Calculated properties

We ran r²SCAN+rVV10 on InSe(0001) (P6<sub>3</sub>/mmc) covered by LiH(100) and found that its interface separation energy is 0.21 J/m², its shortest interfacial contact distance is 2.94 Å and its interface dipole potential step ΔV is 0.05 eV.
We ran r²SCAN+rVV10 on CuGaO<sub>2</sub>(01-12) covered by PbS(100) and found that its interface separation energy is 0.687 J/m², its shortest interfacial contact distance is 2.63 Å and its interface dipole potential step ΔV is -0.717 eV.
When LiF(100) covered by hexagonal ZnS(10-10) [4H polytype] is calculated with r²SCAN+rVV10, the interface separation energy is 0.33 J/m², the shortest interfacial contact distance is 2.10 Å and the interface dipole potential step ΔV is 1.26 eV.
We ran r²SCAN+rVV10 on SiO<sub>2</sub>(101) (P4<sub>1</sub>2<sub>1</sub>2) covered by Ba<sub>5</sub>Nb<sub>4</sub>O<sub>15</sub>(0001) and found that its interface separation energy is 0.401 J/m², its shortest interfacial contact distance is 2.54 Å and its interface dipole potential step ΔV is -2.11 eV.
We ran r²SCAN+rVV10 on CuAu<sub>3</sub>(111) covered by NbTe<sub>4</sub>(100) and found that its interface separation energy is 0.928 J/m², its shortest interfacial contact distance is 2.54 Å and its contact potential difference is -0.481 eV.
We ran r²SCAN+rVV10 on hexagonal CdS(10-10) covered by CoGa<sub>3</sub>(001) (remark: this method failed a lab check: work of separation) and found that its interface separation energy is 1.20 J/m².
When cubic ZrO<sub>2</sub>(111) covered by RbSmO<sub>2</sub>(0001) is calculated with r²SCAN+rVV10, the interface separation energy is 0.26 J/m², the shortest interfacial contact distance is 3.32 Å and the interface dipole potential step ΔV is -1.55 eV.
When NaHoS<sub>2</sub>(10-14) covered by ScPd<sub>3</sub>(100) is calculated with r²SCAN+rVV10 (remark: this method failed a lab check: work of separation), the interface separation energy is 1.51 J/m².
We ran r²SCAN+rVV10 on Pm-3m SrTiO3(100) on I-4 Cu2ZnSnS4(001), fit 2 and found that its interface separation energy is 1.33 J/m², its shortest interfacial contact distance is 2.00 Å and its interface dipole potential step ΔV is -0.187 eV.
When V(100) covered by NbO(100) is calculated with r²SCAN+rVV10, the interface separation energy is 5.86 J/m², the shortest interfacial contact distance is 2.08 Å and the contact potential difference is -0.427 eV.
When MnS(100) covered by FeNi<sub>3</sub>(100) is calculated with r²SCAN+rVV10 (remark: this method failed a lab check: work of separation), the interface separation energy is 2.09 J/m².
When Pa-3 RuS2(100) on Fd-3m Ge(100) is calculated with r²SCAN+rVV10, the interface separation energy is 1.52 J/m², the shortest interfacial contact distance is 2.47 Å and the interface dipole potential step ΔV is 0.378 eV.
We ran r²SCAN+rVV10 on triclinic HfZrO<sub>4</sub>(001) [baddeleyite (001)] covered by Ti<sub>2</sub>O<sub>3</sub>(01-12) (remark: this method failed a lab check: work of separation) and found that its interface separation energy is 2.48 J/m².
We ran r²SCAN+rVV10 on 4H SiC(0001)A covered by Ca<sub>2</sub>Pt<sub>3</sub>O<sub>8</sub>(0001) and found that its interface separation energy is 3.79 J/m², its shortest interfacial contact distance is 1.65 Å and its interface dipole potential step ΔV is -1.99 eV.
We ran r²SCAN+rVV10 on AlAs(110) covered by CuBr(110) and found that its interface separation energy is 1.05 J/m², its shortest interfacial contact distance is 2.29 Å and its interface dipole potential step ΔV is -0.325 eV.
We ran r²SCAN+rVV10 on P4/nmm CaHBr(001) on Cc Cu2GeSe3(010) and found that its interface separation energy is 0.22 J/m², its shortest interfacial contact distance is 3.63 Å and its interface dipole potential step ΔV is -0.03 eV.
We ran r²SCAN+rVV10 on SrSe(100) covered by AlSb(110), lattice match 2 and found that its interface separation energy is 0.322 J/m², its shortest interfacial contact distance is 2.53 Å and its interface dipole potential step ΔV is 1.22 eV.
We ran r²SCAN+rVV10 on Cu(111) covered by ScS(100), lattice match 4 and found that its interface separation energy is 1.60 J/m², its shortest interfacial contact distance is 2.56 Å and its contact potential difference is -2.16 eV.
We ran r²SCAN+rVV10 on Sb(0001) covered by BaMoO<sub>3</sub>(111) and found that its interface separation energy is 1.31 J/m², its shortest interfacial contact distance is 2.59 Å and its contact potential difference is -0.30 eV.
We ran r²SCAN+rVV10 on InSe(0001) (P6<sub>3</sub>/mmc) covered by Y<sub>2</sub>O<sub>3</sub>(110) and found that its interface separation energy is 0.371 J/m², its shortest interfacial contact distance is 2.84 Å and its interface dipole potential step ΔV is -0.352 eV.
When Mo<sub>3</sub>Al<sub>2</sub>C(110) covered by Pt<sub>5</sub>Se<sub>4</sub>(001) is calculated with r²SCAN+rVV10, the interface separation energy is 2.57 J/m², the shortest interfacial contact distance is 2.45 Å and the contact potential difference is 1.25 eV.
When In<sub>2</sub>Ge<sub>2</sub>O<sub>7</sub>(110) covered by Nb(110) is calculated with r²SCAN+rVV10 (remark: this method failed a lab check: work of separation), the interface separation energy is 2.90 J/m².
We ran r²SCAN+rVV10 on F-43m GaN(111)B on F-43m BP(111)A, fit 4 and found that its interface separation work (W<sub>sep</sub>) is 4.71 J/m², its shortest interfacial contact distance is 1.59 Å and its interfacial dipole shift is -1.33 eV.
We ran r²SCAN+rVV10 on Pm-3m NbRh3(111) on R-3m MgB9N(0001) (remark: this method failed a lab check: work of separation) and found that its interface separation energy is 5.59 J/m².